Computed values

According to r2SCAN+SOC, positive charge carriers (holes) in monoclinic TiBa$_2$Se$_4$ (P2$_1$/m, monoclinic) has a Seebeck coefficient at 300 K (doping 1e+18 per cm³) of 629 μV/K, a Seebeck coefficient at 300 K (doping 1e+19 per cm³) of 431 μV/K, a Seebeck coefficient at 300 K (doping 1e+20 per cm³) of 238 μV/K and a Seebeck coefficient at 300 K (doping 1e+21 per cm³) of 67 μV/K. According to HSE06+SOC, n-type conduction in triclinic Ca$_3$BaSi$_{10}$O$_6$N$_{12}$ (P1, triclinic) has a Seebeck coefficient at 300 K (doping 1e+18 per cm³) of -476 μV/K, a Seebeck coefficient at 300 K (doping 1e+19 per cm³) of -282 μV/K, a Seebeck coefficient at 300 K (doping 1e+20 per cm³) of -112 μV/K and a Seebeck coefficient at 300 K (doping 1e+21 per cm³) of -16 μV/K. According to r2SCAN+SOC, n-type conduction in trigonal SrGe$_2$ (remark: The undoped crystal's own electrons and holes change the coefficient by 10 μV/K or more up to 10²¹ per cm³ at 300 K, up to 10²¹ at 600 K and up to 10²¹ at 900 K, and the second set's often at heavier doping and lower temperature too. Those values hang on the overlap, and on giving electrons and holes the same relaxation time. r2SCAN can close a real gap. HSE06 gives these bands no gap) has a Seebeck coefficient at 300 K (doping 1e+18 per cm³) of -19 μV/K, a Seebeck coefficient at 300 K (doping 1e+19 per cm³) of -19 μV/K, a Seebeck coefficient at 300 K (doping 1e+20 per cm³) of -23 μV/K and a Seebeck coefficient at 300 K (doping 1e+21 per cm³) of -28 μV/K. According to r2SCAN+SOC, n-type conduction in cubic Zr$_3$PbO$_4$F$_6$ (Fm$\bar{3}$m, cubic) has a Seebeck coefficient at 300 K (doping 1e+18 per cm³) of -657 μV/K, a Seebeck coefficient at 300 K (doping 1e+19 per cm³) of -459 μV/K, a Seebeck coefficient at 300 K (doping 1e+20 per cm³) of -264 μV/K and a Seebeck coefficient at 300 K (doping 1e+21 per cm³) of -85 μV/K.